1. orthorhombic As₂Fr₂Pd (space group #63): r2SCAN+rVV10 principal component of the electric field gradient at the arsenic site 14.0 ×10²¹ V/m², asymmetry parameter η of the As EFG tensor 0.06, magnitude of the As quadrupole coupling constant 106 MHz, highest-frequency As NQR line 52.8 MHz